| formula | space group | case | functional | remark | result | lab value |
|---|---|---|---|---|---|---|
| cubic thorium(IV) phosphide (Th3P4) | #220 | at 300 kelvin | r2SCAN | - | lattice thermal conductivity 4.5 W m-1 K-1; isotope-pure lattice thermal conductivity (LTC) 4.5 W m-1 K-1; lattice thermal conductivity at a grain size of 100 nm 3.0 W m-1 K-1; lattice component of thermal diffusivity 2.7 mm²/s; constant-volume heat capacity 1.65 MJ/(m³ K); heat-capacity-weighted anharmonic linewidth-to-frequency ratio in percent 1.1 | - |
| tetragonal Ca2Ir4Ge3Sb | #115 | - | r2SCAN | - | Sb quadrupolar coupling constant CQ (absolute value) 180 MHz; highest ν_NQR(Sb) 54.1 MHz | - |
| cubic Mg2PdAg | #225 | - | PBEsol | - | bulk modulus B 88 GPa | - |
| monoclinic CaFeAs2O7 | #14 | - | HSE06 | - | calculated E_gap 2.73 eV | - |
| orthorhombic Ca3Pd5Ga6 | #59 | - | r2SCAN | - | formation energy -0.73 eV atom⁻¹ | - |
| LaBiO3 | C2/m | - | HSE06 | - | ⟨dNN⟩ (La site, 6-fold coordination) 2.416 Å | - |
| melt-quenched amorphous Si37Ge10Te53 | - | - | r2SCAN+rVV10 | a learned potential made the glass; this method failed its lab check; its conductivities tend to be low | Allen–Feldman thermal conductivity κAF at T = 600 K 0.133 W m-1 K-1 | - |
| Ba2CuAgN | P21/m | - | r2SCAN+rVV10 | - | per-atom electron population of the occupied Ba(5p) states 6.0; band center ε_5p − EF of occupied Ba states -13.72 eV; per-atom electron population of the occupied Cu(3d) states 9.7; band center ε_3d − EF of occupied Cu states -3.17 eV; per-atom electron population of the occupied Ag(4d) states 9.9; band center ε_4d − EF of occupied Ag states -5.24 eV | - |
| tetragonal Ca3Sn2N2 | #139 | - | r2SCAN | - | density of states at the Fermi level 0.28 per eV per atom | - |
| cubic Er3Ni6Ga2 | #229 | - | r2SCAN | - | density of states at the Fermi level 0.58 per eV per atom | - |
| Y2Ru3Si3 | P4/nmm | - | r2SCAN | - | degree of elongation of the equilibrium particle shape 1; flatness of the equilibrium crystal habit 2.47; Wulff area fraction of the main facet family 55 %; surface energy weighted by Wulff facet area fractions 1.41 J/m^2; formation energy ΔEf for a 5 nm crystallite -0.704 eV atom⁻¹; Wulff crystal sphericity 0.79 | - |
| orthorhombic Cu3ZnAl2 | #74 | - | r2SCAN | - | modulus of rigidity 54.3 GPa; modulus of elasticity 144 GPa; transverse contraction ratio 0.33; theoretical density 6.76 g/cc; K 138 GPa; universal elastic anisotropy index 6.6 | - |
| orthorhombic PaTcH5 | #71 | - | r2SCAN | - | real part of the dielectric function at 633 nm 14; imaginary part of the dielectric constant at a wavelength of 633 nm 16 | - |
| cubic YNiCuIn | #216 | - | r2SCAN | - | formation energy -0.34 eV atom⁻¹ | - |
| AlGaSb2(001) contacted by ErAu2 | - | - | r2SCAN | - | specific interface energy γi 0.62 J/m^2 | - |
| monoclinic Ba2Sr5Ca4 | #12 | - | r2SCAN | - | theoretical density 2.51 g/cc | - |
| Ba3Pd2P2 | Immm | - | r2SCAN+rVV10 | - | ħω_p (intraband, unscreened) 1.96 eV; unscreened plasma energy (minimum over polarisation directions) 0.69 eV; lowest plasmon energy 9.69 eV; solar absorptance αs (opaque) 61 %; T_lum (film thickness 10 nm) 35 %; spectral width of the indefinite-permittivity range 0.33 eV | - |
| monoclinic Pt4Pd3Ni | #12 | neutral Ni antisite on the Pd site (next to 2 Ni, 2 Pd and 8 Pt), 32-atom cell, μi = μi(pure element) | SOGGA | doubtful: it includes the strain energy of another functional's geometry | ΔEf 0.18 eV | - |
| Na2HgSiS3Se | Cm | - | LDA | doubtful | hole conductivity effective mass (directional harmonic mean) 1.066 mₑ | - |
| trigonal HgZn2S2Se | #156 | - | r2SCAN | - | mean atomic volume 22.7 Å3/atom | - |
| tetragonal Zr3Ti2Ag | #123 | (101) face, slab thickness = 11.9 Å | HSE06 | - | vacuum work function 3.54 eV | - |
| triclinic Ca7VMo8O32 | #1 | - | r2SCANh | - | calculated E_gap 1.90 eV | - |
| tetragonal Fe2RuRh9 | #123 | - | r2SCAN | - | density of states at the Fermi level 0.91 per eV per atom | - |
| monoclinic Ti5Se8 | #12 | - | r2SCAN | - | stiffness coefficient c44 44.5 GPa; stiffness coefficient c55 41.4 GPa; stiffness coefficient c66 46.8 GPa; stiffness coefficient c15 -1.0 GPa; stiffness coefficient c25 -10.0 GPa; stiffness coefficient c35 4.0 GPa | - |
| orthorhombic calcium tungstate (CaWO4) | #36 | - | r2SCAN | - | Tr(ε∞)/3 4.72 | CaWO4 (scheelite, I41/a): electronic permittivity 3.65 (in the basal plane) |
| monoclinic samarium pyrogermanate (Sm2Ge2O7) | #12 | - | r2SCAN | 4f moments left out | net spin moment 0.00 Bohr magnetons per atom | - |
| orthorhombic tungsten(VI) oxide (WO3) | #57 | n-type carriers | r2SCAN with spin–orbit coupling | - | Seebeck coefficient at 600 K and a carrier concentration of 1e+18 cm⁻³ -578 μV K⁻¹; Seebeck coefficient at 600 K and a carrier concentration of 1e+19 cm⁻³ -382 μV K⁻¹; Seebeck coefficient at 600 K and a carrier concentration of 1e+20 cm⁻³ -201 μV K⁻¹; Seebeck coefficient at 600 K and a carrier concentration of 1e+21 cm⁻³ -65 μV K⁻¹ | - |
| tetragonal BaMn2P2 | #139 | at 600 kelvin | r2SCAN | - | lattice thermal conductivity 2.6 W m-1 K-1; isotope-pure lattice thermal conductivity (LTC) 2.6 W m-1 K-1; lattice thermal conductivity at a grain size of 100 nm 2.0 W m-1 K-1; lattice component of thermal diffusivity 1.4 mm²/s; constant-volume heat capacity 1.91 MJ/(m³ K); heat-capacity-weighted anharmonic linewidth-to-frequency ratio in percent 2.4 | - |
| cubic MnZrF6 | Fm-3m | -1% biaxial strain in the (001) plane | PBEsol | - | lowest q = 0 optical phonon frequency ν_opt (minus sign if imaginary) -51.30 cm⁻¹ | - |
| rhombohedral KNa2TlCl6 | #146 | - | r2SCAN+rVV10 | - | ⟨V_Bader⟩(K) 21.1 Å³; ⟨V_Bader⟩(Na) 9.3 Å³; ⟨V_Bader⟩(Tl) 17.9 Å³; ⟨V_Bader⟩(Cl) 34.7 Å³ | - |
| trigonal Bi2In2Se5 | #164 | - | HSE06 with spin–orbit coupling | - | Seebeck coefficient at zero doping and 300 K with 1/τ(E) ∝ DOS(E) 0 μV K⁻¹; Seebeck coefficient at zero doping and 600 K with 1/τ(E) ∝ DOS(E) -1 μV K⁻¹; Seebeck coefficient at zero doping and 900 K with 1/τ(E) ∝ DOS(E) 1 μV K⁻¹ | - |
| C12H18N2O2 | C2/c | - | r2SCAN+rVV10 | - | me* 12.00 mₑ | - |